First-principles data

PBEsol, with HSE06's band energies predicts that Y2O2Se (P-3m1, trigonal) has a percentage of n-type resistivity due to acoustic-phonon scattering, rounded to the nearest 5% of 0.00 %, an electron momentum relaxation time of 19 fs, an electron mobility along the highest-mobility axis (full matrix elements) of 53 cm²/Vs, a magnitude of the Seebeck coefficient at an electron concentration of 10¹⁸ cm⁻³ in that model of 440 uV/K, a DOS effective mass m*_d of electrons with HSE06 band energies of 1.00 mₑ and a percentage of hole resistivity due to acoustic phonon scattering (rounded to the nearest 5%) of 10 %.